Ba2TiO4(010)/Cu2O(111) heterostructure by r2SCAN+rVV10 with HSE06 band edges -> VBM of the film relative to the substrate -1.97 eV, CBM of the film relative to the substrate 1.84 eV
MgGeAs2(110)/AgInS2(110) heterostructure, fit 3 by r2SCAN+rVV10 with dielectric-dependent hybrid r2SCAN band edges (remark: this method missed its lab check) -> VBM of the film relative to the substrate 0.79 eV, CBM of the film relative to the substrate 0.71 eV
InGaP2(112) [zincblende (110)]/CuInSe2(110) heterostructure, fit 2 by HSE (remark: not checked against measurements) -> VBM of the film relative to the substrate -0.23 eV, CBM of the film relative to the substrate 0.83 eV
ZnTe(100)/AlN(10-10) heterostructure by r2SCAN+rVV10 with HSE06 band edges -> VBM of the film relative to the substrate 2.12 eV, CBM of the film relative to the substrate -1.49 eV
LiCl(100)/ZnTe(110) heterostructure by r2SCAN+rVV10 with HSE06 band edges -> VBM of the film relative to the substrate -2.44 eV, CBM of the film relative to the substrate 3.42 eV
Fd-3m MgAl2O4(110) on P4mm BaTiO3(110) by r2SCAN+rVV10 with HSE06 band edges -> VBM of the film relative to the substrate -0.533 eV, CBM of the film relative to the substrate 3.45 eV
LiI(111)/AgAlTe2(101) heterostructure by r2SCAN+rVV10 with HSE06 band edges -> VBM of the film relative to the substrate -0.779 eV, CBM of the film relative to the substrate 2.22 eV
SiGe(110)/RbDyS2(11-20) heterostructure by r2SCAN+rVV10 with HSE06 band edges (remark: 4f levels left out) -> VBM of the film relative to the substrate 2.24 eV, CBM of the film relative to the substrate 0.11 eV
Pbca HfO2(011) on P3121 GeO2(10-10) by r2SCAN+rVV10 with HSE06 band edges -> VBM of the film relative to the substrate 0.659 eV, CBM of the film relative to the substrate 1.24 eV
KZnF3(110)/GaAs(110) heterostructure by r2SCAN+rVV10 with HSE06 band edges -> VBM of the film relative to the substrate -5.03 eV, CBM of the film relative to the substrate 0.0399 eV
P4/nmm PrOBr(001) on F-43m GaAs(100) by r2SCAN+rVV10 with HSE06 band edges (remark: 4f levels left out) -> VBM of the film relative to the substrate -3.09 eV, CBM of the film relative to the substrate 0.987 eV
GaP(110)/BiTaO4(010) heterostructure by r2SCAN+rVV10 with HSE06 band edges -> VBM of the film relative to the substrate 2.04 eV, CBM of the film relative to the substrate 0.0367 eV
FeP2(101)/K2HgO2(001) heterostructure by r2SCAN+rVV10 with HSE06 band edges -> VBM of the film relative to the substrate 0.14 eV, CBM of the film relative to the substrate -1.53 eV
RuP2(010)/AlF3(01-12) heterostructure, fit 2 by r2SCAN+rVV10 with HSE06 band edges -> VBM of the film relative to the substrate 5.96 eV, CBM of the film relative to the substrate -3.74 eV
AgAlTe2(110)/ZnTe(110) heterostructure by r2SCAN+rVV10 with dielectric-dependent hybrid r2SCAN band edges (remark: not checked against measurements) -> VBM of the film relative to the substrate 0.00 eV, CBM of the film relative to the substrate -0.01 eV
SiC(110) [F-43m]/rhombohedral GeTe(11-20) heterostructure by r2SCAN+rVV10 with HSE06 band edges -> VBM of the film relative to the substrate -1.16 eV, CBM of the film relative to the substrate 0.35 eV
MgB9N(10-11)/BaO2(110) heterostructure by r2SCAN+rVV10 with HSE06 band edges -> VBM of the film relative to the substrate 1.81 eV, CBM of the film relative to the substrate 0.31 eV
InGaAs2(100) [zincblende (110)]/GaSb(110) heterostructure by r2SCAN+rVV10 with dielectric-dependent hybrid r2SCAN band edges (remark: not checked against measurements) -> VBM of the film relative to the substrate -0.56 eV, CBM of the film relative to the substrate -0.54 eV
F-43m AlAs(110) on F-43m SiGe(110), fit 2 by r2SCAN+rVV10 with HSE06 band edges (remark: this method missed its lab check) -> VBM of the film relative to the substrate -0.89 eV, CBM of the film relative to the substrate 0.08 eV
CuInS2(103)/CuGaS2(103) heterostructure by r2SCAN+rVV10 (remark: not checked against measurements) -> VBM of the film relative to the substrate 0.05 eV, CBM of the film relative to the substrate -0.89 eV
YScO3(110)/SrCu2O2(100) heterostructure by r2SCAN+rVV10 with HSE06 band edges -> VBM of the film relative to the substrate -1.76 eV, CBM of the film relative to the substrate 1.45 eV
BaF2(111)/CaGa4O7(20-1) heterostructure by r2SCAN+rVV10 with HSE06 band edges -> VBM of the film relative to the substrate -2.52 eV, CBM of the film relative to the substrate 1.83 eV
SnS2(0001)/hexagonal CdSe(10-10) heterostructure by r2SCAN+rVV10 with HSE06 band edges -> VBM of the film relative to the substrate -1.15 eV, CBM of the film relative to the substrate -0.32 eV
KCl(100)/CaO2(001) heterostructure by r2SCAN+rVV10 with HSE06 band edges -> VBM of the film relative to the substrate -0.89 eV